r2SCAN predicts that La2SrF8 in #8 has a quadrupole coupling size (La) of 66.7 MHz and a highest NQR line (La) of 14.2 MHz.
r²SCAN+rVV10 gives FeLuRbS3 in #11 an electron density of states mass of 12 m_e, an effective density of conduction states at 300 K of 1.1e+21 per cm³, a distance to the next conduction band of its spin of 0.10 eV, a hole mass of 10 m_e, a hole density of states mass of 5.7 m_e and an effective density of valence states at 300 K of 3.4e+20 per cm³.